First-principles data

Formula, Space group, Method, Remark, Result
CsRb2PdF6, P21/c, r2SCAN, -, volume 20.5 Å^3/atom
Sb4O4SeS, Pm, HSE06+D3(BJ), -, enthalpy of formation -0.83 eV/atom
amorphous Fe39Co33B28, -, r2SCAN, a learned potential made the glass, density ρ 7.618 g/cm³; average coordination number Z 12.08; mean bond distance 2.392 Å; per-atom formation energy -0.024 eV/atom
Ga₈Ag₃, "Pm3̄m, no. 221", r2SCAN, -, 400–700 nm absorption cross section per volume of a sphere in water in the small-particle limit 8.3 μm²/μm³; 700–1350 nm absorption cross section per volume of a sphere in water in the small-particle limit 1.7 μm²/μm³